Calculated properties

1. NiAl3 in P-6m2: PBEsol D_calc 4.070 g/cm³, mean NN distance 2.541 Å, a-axis lattice constant 2.813 Å, lattice parameter c 8.311 Å, average distance from the Ni site to its 12 nearest neighbors 2.632 Å [observed: NiAl3 (ε, Pnma): density = 3.95 g/cm³]